Calculated properties

ferroelectric orthorhombic ZrO₂, substitutional arsenic on the oxygen site (As(O)); the study of a defect (r²SCAN, along one configuration coordinate); width of the defect's emission band at half its height, at 300 K 0.57 eV; defect's Huang-Rhys factor 14.0